amorphous GeO (atomic ratio Ge:O = 33.3:66.7), point defect K(i)
functional: DFT-HSE06
remark: this method failed its lab check; a learned potential made the glass; only 3 of 6 sites gave a value; the carrier often lies away from the defect
σ of ε(+1/0) − E_VBM over sites: 0.25 eV

amorphous In2O3, Pd on In's site
functional: DFT-HSE06
remark: this method failed its lab check; a learned potential made the glass; only 2 of 6 sites gave a value
σ of ε(-2/-3) − E_VBM over sites: 0.15 eV

amorphous HfSiNO (atomic ratio Hf:Si:N:O = 18.2:18.2:18.2:45.5), point defect O(N)
functional: DFT-HSE06
remark: this method failed its lab check in oxides; a learned potential made the glass
σ of ε(+1/-1) − E_VBM over sites: 0.22 eV

amorphous InGaZnO (atomic ratio In:Ga:Zn:O = 14.3:14.3:14.3:57.1), point defect Se(In)
functional: DFT-HSE06
remark: this method failed its lab check; a learned potential made the glass
σ of ε(+2/+1) − E_VBM over sites: 0.28 eV

amorphous AlNO (atomic ratio Al:N:O = 42.9:14.3:42.9), point defect Eu(Al)
functional: DFT-HSE06
remark: this method failed its lab check in oxides; a learned potential made the glass; the carrier often lies away from the defect
σ of ε(+1/0) − E_VBM over sites: 0.39 eV

amorphous Al2O3, Se on O's site
functional: DFT-HSE06
remark: this method failed its lab check; a learned potential made the glass
σ of ε(+2/+1) − E_VBM over sites: 0.37 eV
σ of ε(+1/0) − E_VBM over sites: 0.28 eV
σ of ε(+2/0) − E_VBM over sites: 0.32 eV

amorphous SiNO (atomic ratio Si:N:O = 36.4:18.2:45.5), point defect Hf(Si)
functional: DFT-HSE06
remark: this method failed its lab check in oxides; a learned potential made the glass; HSE06 spreads holes too much in silica; the carrier often lies away from the defect
σ of ε(+1/0) − E_VBM over sites: 0.25 eV

amorphous HfAl2O5, interstitial Co
functional: DFT-HSE06
remark: this method failed its lab check; a learned potential made the glass
σ of ε(+3/+2) − E_VBM over sites: 0.33 eV
σ of ε(+2/+1) − E_VBM over sites: 0.41 eV
σ of ε(+1/0) − E_VBM over sites: 0.49 eV

amorphous SiNO (atomic ratio Si:N:O = 40:40:20), point defect Ru(Si)
functional: DFT-HSE06
remark: this method failed its lab check in oxides; a learned potential made the glass; often metastable
σ of ε(+2/+1) − E_VBM over sites: 0.40 eV

amorphous AlN (atomic ratio Al:N = 50:50), point defect Cl(N)
functional: DFT-HSE06
remark: this method failed its lab check in oxides; a learned potential made the glass; the carrier often lies away from the defect
σ of ε(+2/+1) − E_VBM over sites: 0.52 eV
σ of ε(+2/0) − E_VBM over sites: 0.46 eV

amorphous GaO (atomic ratio Ga:O = 40:60), point defect Mg(i)
functional: DFT-HSE06
remark: this method failed its lab check; a learned potential made the glass; only 2 of 6 sites gave a value
σ of ε(+2/+1) − E_VBM over sites: 0.16 eV
σ of ε(+1/0) − E_VBM over sites: 0.15 eV